Simulation summary

r2SCAN+rVV10 with HSE06 band edges predicts that Cl_O in C₂H₁₀N₂O₆P₂Zn₂ (P2₁/c) (site 4e at 0.43 0.73 0.2, in equilibrium with the phases into which the crystal would decompose) has a formation energy at the VBM for charge state 0 of 2.76 eV and a formation energy at the VBM for charge state -1 of 6.66 eV.